| formula | symmetry | method | position of the reflectivity dip [nm] | reflectivity at the bottom of the spectral dip [%] |
|---|---|---|---|---|
| Ba6Ir2Au | No. 162 | r2SCAN | 580 | 34 |